{"formula": "Ba3As2Sb", "sg": "P-62m", "xc": "r²SCAN", "unit-cell volume [Å³]": 466.5, "number of formula units Z": 2}
{"formula": "Sr2ZrTiO6", "sg": "Pmm2", "xc": "MACE-MPA-0 (machine-learned potential)", "unit cell volume [Å³]": 135.5, "number of atoms in the cell": 10}
{"formula": "tetragonal CeRu2Si2", "sg": "I4/mmm", "xc": "OFR2", "conventional cell volume (Z = 2) [Å³]": 167.3}
{"formula": "rock-salt germanium(II) sulfide", "xc": "LDA+SOC", "unit cell volume (8 atoms) [Å³]": 149.8, "volume per atom [Å³]": 18.72}
{"formula": "orthorhombic Pt2GeSi", "sg": "Pmn2_1", "xc": "PET-OMat-S (machine-learned potential)", "cell volume V [Å³]": 128.5, "number of formula units Z": 2}
{"formula": "orthorhombic CrPd2Ni3P3", "sg": "Amm2", "xc": "rVV10", "unit-cell volume (Z = 2) [Å³]": 227.2, "volume per atom [Å³]": 12.62}
{"formula": "tetragonal Co2Pd2Pt", "sg": "I4mm", "xc": "r²SCAN", "cell volume [Å³]": 135.3, "number of atoms in the cell": 10}
{"formula": "CsRbUCl6", "sg": "P-31c", "xc": "r2SCAN+U", "volume of the unit cell [Å³]": 685.6, "number of formula units Z": 2}
{"formula": "tetragonal CaPdAuAg", "sg": "I-4m2", "xc": "PET-OMat-S (machine-learned potential)", "unit cell volume [Å³]": 153.8, "number of formula units Z": 2}
{"formula": "monoclinic SnSi3C2Ge2", "sg": "Cm", "xc": "GGA-PBE", "unit cell volume [Å³]": 262.5, "number of formula units Z": 2}
{"formula": "monoclinic Cd6Te5Se", "sg": "Cm", "xc": "PET-OMat-S (machine-learned potential)", "volume of the conventional unit cell [Å³]": 845.3, "number of atoms in the cell": 24}
{"formula": "hexagonal Ti3V2Si3", "sg": "P6_3/mcm", "xc": "r²SCAN", "cell volume V [Å³]": 228.1, "number of atoms in the cell": 16}
{"formula": "cubic KNaBiNbO6", "sg": "F-43m", "xc": "MACE-MPA-0+D3(BJ) (machine-learned potential)", "volume of the conventional unit cell [Å³]": 554.8, "number of formula units Z": 4}
{"formula": "rhombohedral MgPd4O8", "sg": "R-3m", "xc": "PET-OMat-S (machine-learned potential)", "volume of the conventional unit cell (hexagonal axes, Z = 3) [Å³]": 504.4}
{"formula": "A15 Ti3Pt", "xc": "GGA-PBEsol", "unit-cell volume [Å³]": 123.6, "number of atoms in the cell": 8}
{"formula": "orthorhombic Hf2VN3", "sg": "Immm", "xc": "PET-OMat-S (machine-learned potential)", "cell volume V [Å³]": 131.2, "number of formula units Z": 2}